| formula | space group | system | theory | refractive index n of the film at 365 nm | extinction coefficient κ of the film at a wavelength of 365 nm |
|---|---|---|---|---|---|
| MgBe2As2 | P-3m1 | gap: own, wavelength: 365, pitch: 164, height: 292 | r2SCAN, with independent particles | 4.62 | 0.32 |
| LaSbTe | P4/nmm | gap: HSE06, wavelength: 365, period: 100, width: 30, height: 150 | r2SCAN, with independent particles | 3.19 | 1.95 |